DFT results

formula  symmetry  system  method  remark  result
BaMg2P2  P-3m1, #164  barium vacancy defect  r²SCAN+rVV10 with HSE06 band edges  -  zero phonon line (electron capture at charge -1) 1.19 eV; relaxation energy (electron capture at charge -1) 0.35 eV; mean phonon energy (electron capture at charge -1) 30 meV; lower bound on the Huang Rhys factor (electron capture at charge -1) 11.8; classical barrier to nonradiative capture (electron capture at charge -1) 0.49 eV; emission peak if radiative (electron capture at charge -1) 0.83 eV
Mg2Zn3SeS4  I-4m2  Li on Mg's site  r²SCAN with HSE06 band edges  further charges may be stable  zero phonon line (electron capture at charge 0) 2.51 eV; relaxation energy (electron capture at charge 0) 0.55 eV; mean phonon energy (electron capture at charge 0) 38 meV; lower bound on the Huang Rhys factor (electron capture at charge 0) 14.4; classical barrier to nonradiative capture (electron capture at charge 0) 1.75 eV; emission peak if radiative (electron capture at charge 0) 1.96 eV
SrZrO3  Pnma, #62  zirconium vacancy defect  r²SCAN with HSE06 band edges  -  zero phonon line (electron capture at charge 0) 3.41 eV; relaxation energy (electron capture at charge 0) 3.20 eV
pyrite-type MgTe2  Pa-3, #205  hydrogen at an interstitial site  r²SCAN+rVV10 with HSE06 band edges  -  zero phonon line (hole capture at charge 0) 0.99 eV; relaxation energy (hole capture at charge 0) 0.95 eV
MgCdTe2  Pmn21  Li on Mg's site  r²SCAN+rVV10 with HSE06 band edges  further charges may be stable  zero phonon line (electron capture at charge 0) 2.04 eV
tetragonal scheelite BiVO4  -  bismuth-site cerium  r²SCAN with HSE06 band edges  -  zero phonon line (hole capture at charge 0) 1.87 eV; relaxation energy (hole capture at charge 0) 0.59 eV; mean phonon energy (hole capture at charge 0) 70 meV; lower bound on the Huang Rhys factor (hole capture at charge 0) 8.3; classical barrier to nonradiative capture (hole capture at charge 0) 0.70 eV; emission peak if radiative (hole capture at charge 0) 1.28 eV
h-BN  P63/mmc, #194  boron-site cobalt  r²SCAN+rVV10 with HSE06 band edges  -  zero phonon line (electron capture at charge +1) 4.00 eV; relaxation energy (electron capture at charge +1) 0.41 eV; mean phonon energy (electron capture at charge +1) 113 meV; lower bound on the Huang Rhys factor (electron capture at charge +1) 3.7; classical barrier to nonradiative capture (electron capture at charge +1) 7.76 eV; emission peak if radiative (electron capture at charge +1) 3.58 eV
Al8SbAs7  F-43m, #216  antimony antisite on the aluminum site, site multiplicity 16, Wyckoff letter e, coordinates 0.62 0.62 0.62  DFT-HSE06  further charges may be stable  zero phonon line (electron capture at charge +2) 1.06 eV; relaxation energy (electron capture at charge +2) 0.23 eV; mean phonon energy (electron capture at charge +2) 30 meV; lower bound on the Huang Rhys factor (electron capture at charge +2) 7.7; classical barrier to nonradiative capture (electron capture at charge +2) 0.73 eV; emission peak if radiative (electron capture at charge +2) 0.82 eV
AlN  P42/mnm  Si on N's site  r²SCAN with HSE06 band edges  further charges may be stable  zero phonon line (hole capture at charge -1) 3.13 eV; relaxation energy (hole capture at charge -1) 0.70 eV; mean phonon energy (hole capture at charge -1) 72 meV; lower bound on the Huang Rhys factor (hole capture at charge -1) 9.7; emission peak if radiative (hole capture at charge -1) 2.43 eV
K3VO3S  P21/m  O vacancy, site 4f at 0.05 0.52 0.24  r²SCAN with HSE06 band edges  -  zero phonon line (hole capture at charge 0) 2.31 eV; relaxation energy (hole capture at charge 0) 0.62 eV; mean phonon energy (hole capture at charge 0) 40 meV; lower bound on the Huang Rhys factor (hole capture at charge 0) 15.6; classical barrier to nonradiative capture (hole capture at charge 0) 1.15 eV; emission peak if radiative (hole capture at charge 0) 1.69 eV
Ca(OH)Cl  P63mc, #186  oxygen self-interstitial  r²SCAN with HSE06 band edges  further charges may be stable  zero phonon line (hole capture at charge -2) 3.59 eV; relaxation energy (hole capture at charge -2) 1.53 eV; mean phonon energy (hole capture at charge -2) 42 meV; lower bound on the Huang Rhys factor (hole capture at charge -2) 36.4; emission peak if radiative (hole capture at charge -2) 2.06 eV
Ba2HfSe2S2  I4/mmm, #139  barium-site potassium  r²SCAN+rVV10 with HSE06 band edges  further charges may be stable  zero phonon line (electron capture at charge 0) 1.21 eV
rutile TiO2  -  oxygen-site fluorine  r²SCAN with HSE06 band edges  further charges may be stable  zero phonon line (hole capture at charge 0) 3.20 eV; relaxation energy (hole capture at charge 0) 0.71 eV; mean phonon energy (hole capture at charge 0) 82 meV; lower bound on the Huang Rhys factor (hole capture at charge 0) 8.7; classical barrier to nonradiative capture (hole capture at charge 0) 2.17 eV; emission peak if radiative (hole capture at charge 0) 2.49 eV
type-II clathrate Ge  -  germanium self-interstitial  r²SCAN with HSE06 band edges  further charges may be stable  zero phonon line (hole capture at charge 0) 0.90 eV; relaxation energy (hole capture at charge 0) 0.76 eV
Rb2SrThS4  P2/m  Rb vacancy, site 1a at 0 0 0  r²SCAN+rVV10 with HSE06 band edges  further charges may be stable  zero phonon line (electron capture at charge 0) 2.73 eV; relaxation energy (electron capture at charge 0) 0.62 eV; mean phonon energy (electron capture at charge 0) 22 meV; lower bound on the Huang Rhys factor (electron capture at charge 0) 28.3; classical barrier to nonradiative capture (electron capture at charge 0) 1.80 eV; emission peak if radiative (electron capture at charge 0) 2.11 eV
Sr2SiS4  P21/m, #11  sulfur vacancy defect, Wyckoff 4f, x = 0.01, y = 0.5, z = 0.74  r²SCAN with HSE06 band edges  further charges may be stable; By its imaginary polar vibration the perfect crystal would distort at 0 K, and these numbers are for the undistorted form  zero phonon line (hole capture at charge +1) 2.01 eV; classical barrier to nonradiative capture (hole capture at charge +1) 0.01 eV